DFT results

Zr$_{2}$SnC MAX phase by AM05 -> unit cell volume (Z = 2) 140.4 Å³
Li$_{3}$MgZn$_{6}$Al$_{2}$ (space group R3m) by GGA-PBEsol -> unit cell volume (hexagonal axes, Z = 3) 568.4 Å³, volume per atom 15.79 Å³
NbCoSi (space group F-43m) by SevenNet-l3i5 (machine-learned potential) -> cell volume 181.8 Å³, number of atoms in the cell 12, volume per atom 15.15 Å³
TaZrTi2N4 (space group C2/m) by r²SCAN -> unit cell volume (16 atoms) 166.8 Å³
Pd$_{7}$InGe$_{2}$ (space group I4/mmm) by GGA-PBEsol -> unit-cell volume 317.4 Å³, number of atoms in the cell 20, volume per atom 15.87 Å³
GdBiFe$_{2}$O$_{6}$ (space group R3) by r²SCAN -> conventional cell volume (hexagonal axes, 30 atoms) 360.6 Å³
Fe$_{5}$Ga$_{2}$Sb$_{2}$ (space group P4$_{2}$/m) by r²SCAN -> unit cell volume (18 atoms) 286.2 Å³, volume per atom 15.90 Å³
In$_{2}$Ga$_{2}$N$_{3}$As (space group Cm) by PET-OMat-S (machine-learned potential) -> conventional cell volume (Z = 2) 265.3 Å³
Pb$_{3}$CdSe$_{4}$ (space group C2/m) by GGA-PBEsol -> conventional cell volume (16 atoms) 428.9 Å³
Ni$_{2}$P$_{2}$O$_{7}$ (space group P-31m) by r²SCAN -> cell volume V 128.2 Å³, number of atoms in the cell 11
scheelite-type BaMoO$_{4}$ (space group I4$_{1}$/a) by GGA-PBEsol -> conventional cell volume 392.0 Å³, number of formula units Z 4
VAuAl (space group Cmcm) by r2SCAN+D3(BJ)-ATM -> cell volume V (12 atoms) 188.3 Å³
Rh$_{2}$As$_{2}$TeSe (space group P2$_{1}$) by PET-OMAD-S (machine-learned potential) -> conventional cell volume 221.6 Å³, number of formula units Z 2
NaBiHf2O6 (space group Fm-3m) by MACE-MPA-0 (machine-learned potential) -> unit cell volume 553.7 Å³, number of atoms in the cell 40, volume per atom 13.84 Å³
spinel CdIn2O4 (space group Fd-3m) by GGA-PBEsol -> conventional cell volume (56 atoms) 773.5 Å³
PbCd$_{2}$SSe$_{2}$ (space group Cm) by r²SCAN -> unit-cell volume 368.4 Å³, number of atoms in the cell 12, volume per atom 30.70 Å³
CsCl-type ZrOs by revTPSS -> unit cell volume 34.43 Å³, number of formula units Z 1
InAlAsSb (space group Pmm2) by HISS+SOC -> cell volume 225.0 Å³, number of formula units Z 2, volume per atom 28.12 Å³
AgCuI2 (space group P-42m) by r2SCAN+rVV10 -> cell volume V 227.2 Å³, number of atoms in the cell 8
MoMnCo21B6 (space group F-43m) by r²SCAN -> volume of the conventional unit cell (Z = 4) 1128 Å³, volume per atom 9.720 Å³
Rb$_{2}$InGe$_{4}$As$_{7}$ (space group Cm) by r2SCAN+rVV10 -> cell volume V (28 atoms) 772.2 Å³
C$_{3}$H$_{6}$NNaO$_{4}$ (space group P2$_{1}$/c) by r2SCAN+rVV10 -> conventional cell volume (Z = 4) 507.6 Å³
SnGeBi$_{2}$Te$_{5}$ (space group Cm) by PET-MAD-S 1.6 (machine-learned potential) -> cell volume V 616.5 Å³, number of formula units Z 2
HfZr3S8 (space group P-43m) by AM05 -> cell volume 239.8 Å³, number of formula units Z 1
Ta$_{6}$AuC$_{4}$Sb (space group Pmmn) by r²SCAN -> unit cell volume (Z = 2) 329.8 Å³
MgLaCu$_{2}$ (space group P6$_{3}$/mmc) by SevenNet-0 (machine-learned potential) (remark: doubtful: it relaxed to a cell whose proportions differ from the given one's by over 8%) -> unit cell volume 165.7 Å³, number of formula units Z 2
Rb$_{4}$V$_{2}$O$_{5}$ (space group P2$_{1}$/c) by PBE+U -> unit cell volume 441.3 Å³, number of atoms in the cell 22
RbAu (space group Pm-3m) by GGA-PBE -> volume of the conventional unit cell 74.03 Å³, number of formula units Z 1
cubic BaTiO3 (space group Pm-3m) by CHGNet 0.3.0 (machine-learned potential) -> conventional cell volume (5 atoms) 65.75 Å³, volume per atom 13.15 Å³
NiAu$_{2}$(CN)$_{8}$·8H$_{2}$O (space group P-1) by r2SCAN+rVV10 -> unit cell volume 501.4 Å³, number of formula units Z 1, volume per atom 11.66 Å³
Ag$_{2}$MnSnS$_{4}$ (space group I-4) by PET-OMat-S (machine-learned potential) -> unit cell volume (16 atoms) 382.4 Å³
ZnTe (space group F-43m) by PBEsol+D3(BJ) -> volume of the unit cell (Z = 4) 214.4 Å³